Calculated properties

[DFT (r2SCAN)] Cl8HgLi3Na3 (No. 166): electron density of states mass = 0.58 m_e, effective density of conduction states at 300 K = 1.1e+19 per cm³, distance to the next conduction band = 3.09 eV, hole mass = 2.5 m_e, hole density of states mass = 10 m_e, effective density of valence states at 300 K = 8e+20 per cm³